First-principles data

compound	symmetry	system	method	remark	result
NaNp₂F₉	#62	-	r2SCAN meta-GGA	-	sizes of spin moments (with spin-orbit coupling, Np) 2.50 μB; net spin moment (with spin-orbit coupling) 5.74 μB per formula unit
Na₄Ac₃PuS₈	#166	-	r2SCAN+rVV10	-	nearest neighbours (Pu–S) 2.85 Å; nearest neighbours (Ac–S) 2.96 Å; nearest neighbours (Na–S) 2.97 Å
RaNb2O3	I4/mmm	-	r2SCAN meta-GGA	-	density 7.95 g/cm³; cohesive energy 6.15 eV/atom; states at Fermi level 0.42 per eV per atom
TaIrAl	#189	Pt-on-Ir substitution (next to 6 Al, 2 Ir and 3 Ta), 1 out of 9	r2SCAN meta-GGA	-	density of states within about 0.4 eV of the Fermi level 0.405 states/eV per atom
W₂Mo₂S₅Te₃	#156	-	r2SCAN+D3(BJ)	doubtful: the gap is so narrow that the bands may be crossed or inverted	calculated smallest direct gap 0.681 eV
HoNbO4	C2/c	at 300 K	r2SCAN meta-GGA	-	cubic forces at classical thermal displacements percent of harmonic 14; four phonon percent of heat carrying phonons scattering 8; tunnelling percent of conductivity 8
Pb₂ZrO₆	#164	-	HSE06 hybrid DFT	-	calculated smallest direct gap 1.431 eV
BaLaGe₆	#187	-	r2SCAN meta-GGA	-	density 6.23 g/cm³; cohesive energy 4.06 eV/atom; states at Fermi level 0.421 per eV per atom
Hf₄ZnN₂	#63	-	r2SCAN meta-GGA	-	shear modulus 120 GPa; Young's modulus 298 GPa
bismite (Bi₂O₃)	-	Bi interstitial	r2SCAN with HSE06 band edges	-	transition level above valence band (+3/+2) 1.92 eV; transition level below conduction band (+3/+2) 1.45 eV; transition level above valence band (+2/+1) 1.97 eV; transition level below conduction band (+2/+1) 1.40 eV; transition level above valence band (+1/-1) 2.33 eV; transition level below conduction band (+1/-1) 1.04 eV
Li₃PaV₂S₆	#12	-	r2SCAN meta-GGA	-	nearest neighbours (V–S) 2.53 Å; nearest neighbours (Li–S) 2.56 Å; nearest neighbours (Pa–S) 2.64 Å
Ba₂CaWN₄	#70	holes in the valence band	r2SCAN + spin-orbit coupling	-	Seebeck coefficient at 600 K (doping 1e+18 per cm³) 686 μV/K; Seebeck coefficient at 600 K (doping 1e+19 per cm³) 488 μV/K; Seebeck coefficient at 600 K (doping 1e+20 per cm³) 292 μV/K; Seebeck coefficient at 600 K (doping 1e+21 per cm³) 105 μV/K
InTaO₄	#12	mobile electrons	r2SCAN + spin-orbit coupling	-	Seebeck coefficient at 300 K (doping 1e+18 per cm³) -450 μV/K; Seebeck coefficient at 300 K (doping 1e+19 per cm³) -256 μV/K; Seebeck coefficient at 300 K (doping 1e+20 per cm³) -96 μV/K; Seebeck coefficient at 300 K (doping 1e+21 per cm³) -27 μV/K
Ca₂MnPaO₆	#14	-	r2SCAN+U	-	electron density of states mass 6.6 m_e; effective density of conduction states at 300 K 4.3e+20 per cm³; distance to the next conduction band of its spin 0.00 eV; hole mass 1.7 m_e; hole density of states mass 3.2 m_e; effective density of valence states at 300 K 1.4e+20 per cm³
WPt₆Cu₅	#65	-	r2SCAN meta-GGA	-	volume 13.8 Å³/atom
HfPd₂Zn₃	#99	-	r2SCAN meta-GGA	-	sizes of spin moments (with spin-orbit coupling, Hf) 0.23 μB; net spin moment (with spin-orbit coupling) 0.48 μB per formula unit
TaRuRhGe	#119	-	r2SCAN meta-GGA	-	plasma frequency 2.66 eV; rms Fermi velocity 4.35 ×10⁵ m/s; resistivity times mean free path 35.4 ×10⁻¹⁶ Ω m²; lowest plasma frequency 1.94 eV; highest plasma frequency 3.69 eV; resistivity times mean free path along best axis 19.5 ×10⁻¹⁶ Ω m²
Rb₂Pu(BO₃)₂	#166	-	r2SCAN shifted to the HSE06 gap	-	refractive index at 589 nm (across c) 1.82; refractive index at 589 nm (along c) 1.68
NbIr	Pmma	(100) surface, 20.5 Å film	HSE06 hybrid DFT	doubtful: it includes the strain energy of another functional's geometry	surface energy 2.24 J/m2
LaNi2Cu2	I4/mmm	-	r2SCAN meta-GGA	-	field gradient Vzz (La) 0.27 ×10²¹ V/m²; field gradient's asymmetry (La) 0.00; quadrupole coupling size (La) 1.33 MHz; highest NQR line (La) 0.286 MHz; field gradient Vzz (Ni) -3.47 ×10²¹ V/m²; field gradient's asymmetry (Ni) 0.00
Cd₄OS₃	#31	calculated at 300 K	r2SCAN meta-GGA	-	median free path (heat carriers) 74 nm; median speed (heat carriers) 1.7 km/s; median lifetime (heat carriers) 43 ps
Rh₂Ga₉	#7	-	r2SCAN meta-GGA	-	states at the Fermi level 0.22 per eV per atom
KCeON	#160	-	r2SCAN meta-GGA	-	energy of formation -1.93 eV/atom
PdAgSn	#129	-	r2SCAN meta-GGA	-	colour CIELAB (L*) 79; colour CIELAB (a*) 5; colour CIELAB (b*) 0.00; colour CIELAB (C*) 5